{"compound": "monoclinic ZrF₄", "space_group": "P2₁/c", "system": "hydrogen at an interstitial site (Hᵢ)", "method": "r²SCAN with HSE06 band edges", "transition level above valence band (+1/0) [eV]": 6.39, "transition level below conduction band (+1/0) [eV]": 1.46, "transition level above valence band (0/-1) [eV]": 6.53, "transition level below conduction band (0/-1) [eV]": 1.32}
{"compound": "La2NiIr", "space_group": "Amm2", "method": "r2SCAN", "states at Fermi level with spin-orbit coupling [per eV per atom]": 0.61, "cohesive energy with spin-orbit coupling [eV/atom]": 5.20}
{"compound": "rhombohedral NbZn₃Ga₃", "space_group": "R3̄m", "method": "r2SCAN", "shear modulus [GPa]": 65.6, "Young's modulus [GPa]": 163, "Poisson ratio": 0.24, "density [g/cm³]": 7.07, "hydrostatic bulk modulus [GPa]": 105, "universal anisotropy index": 0.43}
{"compound": "betaII-Li₂ZnSiO₄", "system": "at 600 K", "method": "r2SCAN", "frequency below which heat is carried in 100 nm grains (50%) [cm-1]": 88, "frequency below which heat is carried in 100 nm grains (90%) [cm-1]": 237}
{"compound": "cubic Rh₂ZnGe", "space_group": "Fm3̄m", "method": "r2SCAN", "bulk modulus [GPa]": 208}
{"compound": "tetragonal La₅Pd₂Ga", "space_group": "I4/mcm", "method": "r2SCAN", "field gradient Vzz (Pd) [×10²¹ V/m²]": -6.12, "field gradient's asymmetry (Pd)": 0.05, "quadrupole coupling size (Pd) [MHz]": 97.7, "highest NQR line (Pd) [MHz]": 29.3, "field gradient Vzz (Ga) [×10²¹ V/m²]": -1.01, "field gradient's asymmetry (Ga)": 0.00}
{"compound": "tetragonal AuInI₄", "space_group": "I4̄", "method": "r²SCAN+rVV10", "nearest neighbours (In–I) [Å]": 2.75, "nearest neighbours (Au–I) [Å]": 2.78}
{"compound": "Sc2CuAl9", "space_group": "P4/mmm", "method": "r2SCAN", "remark": "metallic, and in good metals electrons carry most of the heat", "bulk over shear modulus": 1.60, "longitudinal sound speed [km/s]": 7.21, "transverse sound speed [km/s]": 4.21, "mean sound speed [km/s]": 4.67, "Debye temperature [K]": 548, "minimum lattice thermal conductivity [W/(m K)]": 1.4}
{"compound": "CaC2-type BaO₂", "method": "SCAN0", "calculated smallest direct gap [eV]": 4.817}
{"compound": "tetragonal CeMgSi₂", "space_group": "I4₁/amd", "method": "r2SCAN", "mean Bader charge (Ce) [e]": 1.38, "mean Bader charge (Mg) [e]": 1.37, "mean Bader charge (Si) [e]": -1.38}
{"compound": "orthorhombic Ag₂FeGeSe₄", "space_group": "Pmn2₁", "system": "at 300 K", "method": "r2SCAN", "frequency below which heat is carried in 100 nm grains (50%) [cm-1]": 27, "frequency below which heat is carried in 100 nm grains (90%) [cm-1]": 92}
{"compound": "Ge", "system": "interstitial arsenic diffusion, diamond-cubic, +1 charge state", "method": "RPA+ on HSE06's orbitals", "remark": "The program warned of gap_may_close", "migration barrier (in all three dimensions) [eV]": 0.19}
{"compound": "monoclinic Cs₃YBi₂Se₆", "space_group": "C2/m", "method": "r²SCAN+rVV10", "density [g/cm³]": 5.78, "energy above competing phases [meV/atom]": -1, "cohesive energy [eV/atom]": 3.63}
{"compound": "(001)-oriented tetragonal ordered SrSe₀.₈Te₀.₂ surface", "space_group": "I4/m", "system": "12.6 Å film", "method": "r2SCAN", "surface energy [J/m²]": 0.38}
{"compound": "hexagonal Ca₆CoN₅", "space_group": "P6₃/mcm", "method": "r²SCAN and HSE06", "electronic permittivity": 5.14, "ionic permittivity": 8.16, "refractive index": 2.27, "birefringence": 0.218, "reflectance below the gap": 0.150, "electronic polarisability [Å³ per formula unit]": 28.1}
{"compound": "a-Sc₀.₇Ca₀.₃O₁.₃₅ gate dielectric on 4H-SiC", "method": "dielectric-dependent PBE0", "remark": "a learned potential made the glass", "calculated insulator gap [eV]": 5.758}
{"compound": "Ge2SiO6", "space_group": "Ibam", "method": "r2SCAN", "hole mass (along c) [m_e]": 2.0, "hole mass (along a) [m_e]": 30, "hole mass (along b) [m_e]": 35}
{"compound": "LaOS", "space_group": "Cmce", "method": "r2SCAN", "hole mass (along c) [m_e]": 0.58, "hole mass (along b) [m_e]": 0.58}
{"compound": "trigonal SrMg₂P₂", "space_group": "P3̄m1", "system": "at 300 K", "method": "r2SCAN", "lattice thermal conductivity [W/(m K)]": 7.4, "isotopically pure lattice thermal conductivity [W/(m K)]": 7.6, "lattice thermal conductivity in 100 nm grains [W/(m K)]": 4.5, "lattice thermal diffusivity [mm²/s]": 4.6, "isochoric heat capacity [MJ/(m³ K)]": 1.61, "heat capacity weighted anharmonic linewidth percent of frequency": 1.1}
{"compound": "alpha-Ge₃N₄", "system": "holes", "method": "r²SCAN with spin–orbit coupling", "Seebeck coefficient at 600 K (doping 1e+18 per cm³) [μV/K]": 695, "Seebeck coefficient at 600 K (doping 1e+19 per cm³) [μV/K]": 496, "Seebeck coefficient at 600 K (doping 1e+20 per cm³) [μV/K]": 296, "Seebeck coefficient at 600 K (doping 1e+21 per cm³) [μV/K]": 81}
{"compound": "(0001)-oriented trigonal KNaZn₂As₂ surface", "space_group": "P3̄m1", "method": "r²SCAN+rVV10", "surface energy [J/m²]": 0.54}
{"compound": "rhombohedral InBr₃", "space_group": "R3̄", "system": "hydrogen at an interstitial site (Hᵢ), in the growth that favours it most", "method": "r²SCAN+rVV10 with HSE06 band edges", "formation energy with Fermi level at valence band top (charge +1) [eV]": -0.58, "formation energy with Fermi level at valence band top (charge -1) [eV]": 5.29}
{"compound": "TiN(001) on orthorhombic perovskite-type LaInO₃(001)", "method": "r²SCAN+rVV10 with HSE06 band edges", "electron barrier [eV]": 0.73}
{"compound": "rhombohedral Bi₂O₃", "space_group": "R3", "method": "r2SCAN", "calculated least direct gap [eV]": 2.65, "experiment": "Bi2O3 (β, tetragonal, P-421c): band gap 2.58 eV"}
{"compound": "lintisite (Na₃LiTi₂Si₄O₁₄·2H₂O)", "method": "r2SCAN", "energy of formation [eV per atom]": -2.55}
{"compound": "rhombohedral K₂SnGeCl₆", "space_group": "R3", "method": "r²SCAN+rVV10", "electron density of states mass [m_e]": 2.3, "effective density of conduction states at 300 K [per cm³]": 8.9e+19, "distance to the next conduction band [eV]": 0.00, "hole mass [m_e]": 0.41, "hole density of states mass [m_e]": 0.40, "effective density of valence states at 300 K [per cm³]": 6.2e+18}
{"compound": "monoclinic Li₂Tl₂STe₂Se", "space_group": "C2", "method": "optB88-vdW", "energy of formation [eV per atom]": -0.61}
{"compound": "PuTaO6", "space_group": "C2/m", "method": "r2SCAN", "energy above hull [meV/atom]": 190, "cohesive energy [eV/atom]": 6.06, "density [g/cm³]": 7.38, "formation energy with spin-orbit coupling [eV/atom]": -2.612}
{"compound": "orthorhombic Ba₄CoTaO₈", "space_group": "Cmmm", "method": "HSE06", "sizes of the largest moments within atomic spheres (Co) [μB]": 3.04, "sizes of the largest moments within atomic spheres (O) [μB]": 0.23}
{"compound": "Ag4ZrSe4", "space_group": "I-42m", "method": "r²SCAN+rVV10", "volume [Å³ per atom]": 25.5}
{"compound": "triclinic Sn(PF₆)F", "space_group": "P1", "method": "r²SCAN+rVV10 and r²SCAN", "largest longitudinal e [C/m²]": 0.99, "largest longitudinal d [pC/N]": 37.9, "largest shear d [pC/N]": 50.0, "size of hydrostatic d [pC/N]": 27.8, "largest longitudinal g [mV m/N]": 238, "largest thickness coupling k2 [%]": 19.5}
{"compound": "Cu3TaSe2S2", "space_group": "Cmm2", "system": "holes", "method": "HSE06 with spin–orbit coupling", "Seebeck coefficient at 600 K (doping 1e+18 per cm³) [μV/K]": 628, "Seebeck coefficient at 600 K (doping 1e+19 per cm³) [μV/K]": 432, "Seebeck coefficient at 600 K (doping 1e+20 per cm³) [μV/K]": 256, "Seebeck coefficient at 600 K (doping 1e+21 per cm³) [μV/K]": 118}